DFT results

Within r2SCAN+rVV10, Cs2LaGaCl6 (No. 225) is found to have a principal EFG component V_zz at the Cs site of 0.00 ×10²¹ V/m², a principal EFG component V_zz at the La site of 0.00 ×10²¹ V/m², a principal EFG component V_zz at the Ga site of 0.00 ×10²¹ V/m², a principal EFG component V_zz at the Cl site of 2.35 ×10²¹ V/m², a quadrupole asymmetry parameter for chlorine of 0.00 and a magnitude of the Cl quadrupole coupling constant of 4.65 MHz.

A two-dimensional (2D) nanosheet of MgSnAt4 (No. 12) (2 layers) was studied in rVV10, where its cleavage energy equals 0.29 J m⁻².